Simulation summary

Within DFT-HSE06, substitutional Si on the Ga site at the Pd(001)/GaAs(001) interface (1.56 x 10^14 cm^-2) (remark: the reference site may not be converged; a lone dopant may differ; an idealized interface; the same calculation in r2SCAN failed its lab check on Si and Ge) is found to have a ΔE_seg (GaAs bulk → interface) of -1.89 eV. Within DFT-HSE06, B in place of Si at the interface of TiSi(010) on Si(110) (1.59×10¹⁴ per cm²) (remark: the contact is strongly strained; the reference site may not be converged; an idealized interface; the same calculation in r2SCAN failed its lab check) is found to have an energy change on moving the impurity from bulk silicon to the interface of -1.48 eV, a ΔE_seg (TiSi bulk → interface) of -0.57 eV and a relative solute energy in bulk TiSi (solute in bulk Si taken as zero) of -0.92 eV. Si→As substitution at the IrSi(001)/Si(111) junction interface (0.65 x 10^14 cm^-2) was studied in DFT-r2SCAN (remark: the contact is strongly strained; an idealized interface; this method failed its lab check), where its energy change on moving the impurity from bulk silicon to the interface equals -0.65 eV and its ΔE_seg (IrSi bulk → interface) equals -1.05 eV. H in an interfacial interstitial site of the Si0.5Ge0.5/Si(110) heterostructure (1.19 x 10^14 cm^-2) was studied in DFT-HSE06 (remark: the alloy is an ordered stand-in), where its energy change on moving the impurity from bulk silicon to the interface equals 0.01 eV, its ΔE_seg (Si0.5Ge0.5 bulk → interface) equals -0.02 eV and its relative solute energy in bulk Si0.5Ge0.5 (solute in bulk Si taken as zero) equals 0.03 eV. F interstitial at the interface between TiC(111) and 4H-SiC(0001) (0.76 x 10^14 cm^-2) was studied in DFT-r2SCAN (remark: the reference site may not be converged; an idealized interface; this method failed its lab check on Si and Ge), where its dopant energy at the interface minus that in bulk 4H-SiC equals -3.26 eV and its ΔE_seg (TiC bulk → interface) equals -0.65 eV. H as an interstitial at the interface of Si on Si0.75Ge0.25(001) (1.66×10¹⁴ per cm²) was studied in DFT-r2SCAN (remark: the alloy is an ordered stand-in), where its ΔE_seg (Si0.75Ge0.25 bulk → interface) equals -0.05 eV, its energy change on moving the impurity from bulk silicon to the interface equals 0.00 eV and its E(solute in Si) − E(solute in Si0.75Ge0.25) equals -0.05 eV. Within DFT-r2SCAN, S in place of Si at the interface of NiSi(100) on Si(111) (1.3×10¹⁴ per cm²) (remark: the contact is strongly strained; the reference site may not be converged; an idealized interface; this method failed its lab check) is found to have an energy change on moving the impurity from bulk silicon to the interface of -1.61 eV, a ΔE_seg (NiSi bulk → interface) of -0.97 eV and a relative solute energy in bulk NiSi (solute in bulk Si taken as zero) of -0.65 eV. Within DFT-r2SCAN, Si→In substitution at the Sc3Si5(11-20)/Si(001) junction interface (0.56 x 10^14 cm^-2) (remark: the reference site may not be converged; an idealized interface; this method failed its lab check) is found to have an energy change on moving the impurity from bulk silicon to the interface of -0.95 eV and a ΔE_seg (Sc3Si5 bulk → interface) of 0.05 eV. H as an interstitial at the interface of Ge on Si0.25Ge0.75(001) (1.59×10¹⁴ per cm²) was studied in DFT-r2SCAN (remark: the alloy is an ordered stand-in), where its ΔE_seg (Si0.25Ge0.75 bulk → interface) equals 0.07 eV, its energy change on moving the impurity from bulk germanium to the interface equals -0.07 eV and its E(solute in Ge) − E(solute in Si0.25Ge0.75) equals 0.14 eV. Within DFT-r2SCAN, TiN(001)/Si(001) interface with interstitial O (0.67 x 10^14 cm^-2) (remark: the contact is strongly strained; an idealized interface; this method failed its lab check) is found to have an energy change on moving the impurity from bulk silicon to the interface of -1.63 eV and a ΔE_seg (TiN bulk → interface) of -5.61 eV. Within DFT-r2SCAN, Si substituting for Ga or In at the In0.25Ga0.75As/GaAs(001) interface (0.78 x 10^14 cm^-2) is found to have a ΔE_seg (GaAs bulk → interface) of -0.06 eV and a ΔE_seg (In0.25Ga0.75As bulk → interface) of 0.05 eV. Within DFT-r2SCAN, Pt in place of Ni at the interface of NiSi(100) on Si(111) (0.65×10¹⁴ per cm²) (remark: the contact is strongly strained; an idealized interface; this method failed its lab check) is found to have a ΔE_seg (NiSi bulk → interface) of -0.68 eV.